rVV10 predicts that YHSe2 (space group P21/m) has a cell volume V (8 atoms) of 194.8 Å³.

DFT (PBEsol) gives niobium molybdenum nitride (NbMoN) (space group P4/nmm) a unit cell volume (Z = 2) of 73.06 Å³ and a volume per atom of 12.18 Å³.

r²SCAN+rVV10 gives cadmium gallium bromide (CdGaBr3) (space group Pnma) a conventional cell volume (Z = 4) of 574.8 Å³.

r2SCAN meta-GGA predicts that zirconium iridium arsenide (ZrIrAs) (space group Pnma) has a unit cell volume (12 atoms) of 199.6 Å³ and a volume per atom of 16.63 Å³.

PET-OMat-S (machine-learned potential) predicts that scandium carbide (Sc3C2) (space group R-3c) has a cell volume V (hexagonal axes, 30 atoms) of 460.4 Å³.

r2SCAN meta-GGA gives CaY2Te2Br4 (space group C2/m) a cell volume V of 650.3 Å³ and a number of formula units Z of 2.

PET-OMAD-S (machine-learned potential) gives ZnPbSSe (space group R3m) a cell volume (hexagonal axes) of 258.9 Å³ and a number of atoms in the cell of 12.

HSE06 hybrid DFT predicts that TiRh2Al (space group Fm-3m) has a conventional cell volume (16 atoms) of 222.1 Å³.

r2SCAN meta-GGA gives ZnHgSeTe (space group P3m1) a cell volume of 116.0 Å³ and a number of formula units Z of 1.

r2SCAN meta-GGA predicts that ruthenium rhodium boride (RuRhB2) (space group P-6m2) has a conventional cell volume of 40.56 Å³ and a number of atoms in the cell of 4.

DFT (PBEsol) predicts that the Ni-Al compound Ni3Al2 (space group P4/mmm) has a cell volume of 114.4 Å³ and a number of atoms in the cell of 10.

HSEsol gives Ag2CuTaTe4 (space group P-42m) a cell volume of 239.5 Å³ and a number of atoms in the cell of 8.

DFT (PBEsol) gives mercury zinc telluride (Hg2ZnTe3) (space group Imm2) a unit cell volume of 395.8 Å³, a number of formula units Z of 2 and a volume per atom of 32.98 Å³.

HSE06 hybrid DFT gives the Y-Zn-Sn compound YZn2Sn2 (space group P4/nmm) a cell volume V of 228.9 Å³ and a number of atoms in the cell of 10.

r2SCAN meta-GGA gives CsICl6 (space group R-3) a unit cell volume (hexagonal axes, Z = 3) of 750.4 Å³.

DFT (PBEsol) gives the La-Ni-Ga compound LaNiGa (space group Pnma) a volume of the unit cell of 226.2 Å³ and a number of atoms in the cell of 12.

SevenNet-0 (machine-learned potential) predicts that In2BAs3 (space group P3m1) has a cell volume of 142.5 Å³, a number of formula units Z of 1 and a volume per atom of 23.75 Å³.

DFT (PBEsol) predicts that VGe2Sb (space group R3m) has a volume of the unit cell (hexagonal axes, 12 atoms) of 229.7 Å³ and a volume per atom of 19.14 Å³.

SevenNet-l3i5 (machine-learned potential) predicts that calcium copper fluoride (CaCuF4) (space group P21/c) has a volume of the conventional unit cell (Z = 2) of 172.2 Å³.

HISS gives A15 Cr3Rh a unit-cell volume (8 atoms) of 95.22 Å³.

optB88-vdW gives Pd4GeSi3 (space group P21) a volume of the unit cell of 253.3 Å³ and a number of formula units Z of 2.

r2SCAN meta-GGA predicts that zinc cadmium telluride (Zn2Cd3Te5) (space group I-4m2) has a volume of the unit cell of 649.6 Å³ and a number of atoms in the cell of 20.

r2SCAN meta-GGA predicts that Sc4CS (space group Imma) has a unit cell volume of 465.6 Å³ and a number of atoms in the cell of 24.

DFT (PBE) gives Nd3CoGaS7 (space group P63) a volume of the unit cell (24 atoms) of 522.0 Å³.

r2SCAN meta-GGA gives Zr2MoN3 (space group P-3m1) a volume of the unit cell of 68.39 Å³ and a number of atoms in the cell of 6.

r2SCAN meta-GGA predicts that lanthanum niobium oxide (LaNbO4) (space group I41/a) has a cell volume of 339.8 Å³, a number of formula units Z of 4 and a volume per atom of 14.16 Å³.

r2SCAN meta-GGA predicts that garnet-type Na3Ga3Te2O12 has a cell volume of 1894 Å³ and a number of formula units Z of 8.

r²SCAN+rVV10 predicts that barium titanium oxide (Ba2Ti13O22) (space group Cmce) has a cell volume of 1623 Å³ and a number of atoms in the cell of 148.

DFT (PBEsol) gives the Ti-Ta-Al compound TiTaAl2 (space group P4/mmm) a cell volume V of 64.32 Å³ and a number of atoms in the cell of 4.

MS1 predicts that the Pt-Cu compound PtCu3 (space group Pmmm) has a cell volume (4 atoms) of 48.89 Å³.

r²SCAN+rVV10 predicts that HfF4·3H2O (space group P21/c) has a volume of the conventional unit cell (56 atoms) of 505.7 Å³.

r2SCAN meta-GGA gives the Nb-W-Fe compound NbWFe4 (space group F-43m) a cell volume (Z = 4) of 317.8 Å³.